Computed values

Within r²SCAN+rVV10, In2SnS in I-42d, tetragonal is found to have a S_vib(50 K) of 32.0 J/(mol K), a S_vib(100 K) of 70.8 J/(mol K), a S_vib(200 K) of 127.6 J/(mol K), a S_vib(298 K) of 164.8 J/(mol K), a S_vib(600 K) of 232.8 J/(mol K) and a S_vib(1000 K) of 283.6 J/(mol K).
LiPrO2 in P2_1/c, monoclinic was studied in r2SCAN meta-GGA, where its S_vib(50 K) equals 4.8 J/(mol K), its S_vib(100 K) equals 18.8 J/(mol K), its S_vib(200 K) equals 52.0 J/(mol K), its S_vib(298 K) equals 81.2 J/(mol K), its S_vib(600 K) equals 143.2 J/(mol K) and its S_vib(1000 K) equals 192.0 J/(mol K).
Within r²SCAN+U, Ba2Co(AsO4)2 in P-1, triclinic is found to have a S_vib(50 K) of 34 J/(mol K), a S_vib(100 K) of 100 J/(mol K), a S_vib(200 K) of 220 J/(mol K), a S_vib(298 K) of 311 J/(mol K), a S_vib(600 K) of 504 J/(mol K) and a S_vib(1000 K) of 662 J/(mol K).
Ba3(BO3)As in P6_3/mmc, hexagonal was studied in r2SCAN meta-GGA, where its S_vib(50 K) equals 36.8 J/(mol K), its S_vib(100 K) equals 97.6 J/(mol K), its S_vib(200 K) equals 186.4 J/(mol K), its S_vib(298 K) equals 247.2 J/(mol K), its S_vib(600 K) equals 367.2 J/(mol K) and its S_vib(1000 K) equals 463.2 J/(mol K).